According to r2SCAN, monoclinic SrIrF6 (No. 12) has an Ir magnetic moment of 0.51 Bohr magnetons.
According to r2SCAN, tetragonal TiCrCo2 (No. 123) has a Ti magnetic moment of -0.53 Bohr magnetons, a Cr magnetic moment of 2.37 Bohr magnetons and a Co magnetic moment of 1.28 Bohr magnetons.